crystal; symmetry; case; functional; result
delafossite AgRhO₂; R3̄m; H interstitial defect; the study of a defect (r²SCAN, against HSE06's band edges); "defect's formation energy in mid-gap, under the growth that favours it 2.19 eV; formation energy of interstitial H⁺ at the valence-band top 0.63 eV"
Cs₄HgTe₂; P3m1; -; r²SCAN with spin-orbit coupling; "spin splitting at the conduction edge in r2SCAN 274 meV; share of the valence edge's spins on one axis in r2SCAN 77 %; spin splitting at the valence edge in r2SCAN 5 meV; linear coefficient of the valence edge's spin splitting in r2SCAN 0.06 eV Å; valley splitting of the valence edge in r2SCAN 0.000 meV"
Cd₂Br₃; P3̄m1; -; r²SCAN+rVV10; formation energy -0.74 eV/atom
ScOF; P21/m; -; HSE06, on the structure from r²SCAN, of the electrons alone, at long wavelengths; "birefringence in HSE06 0.160; refractive index in HSE06 1.808"
CuAu-ordered Ga₀.₅Al₀.₅As; P4̄m2; -; DFT (LDA); volume 22.4 Å³/atom
Ta₂NiAl₃; P6₃/mmc; -; DFT-PBE; formation energy -0.47 eV/atom
ordered Sc₀.₅In₀.₅N; R3m; under uniaxial strain of +0.75% in the [112̄0] direction; PBEsol on HSE06 bands + spin-orbit coupling; "electron mobility at 300 K (mean over directions) 805.3 cm²/(V s); electron mobility at 300 K (along the stress) 922.3 cm²/(V s); electron mobility at 300 K (across the stress, on average) 746.8 cm²/(V s); hole mobility at 300 K (mean over directions) 34.38 cm²/(V s); hole mobility at 300 K (along the stress) 31.42 cm²/(V s); hole mobility at 300 K (across the stress, on average) 35.85 cm²/(V s)"
K₂Mg₂BiSb; P4mm; -; DFT-PBE; computed least direct gap 0.79 eV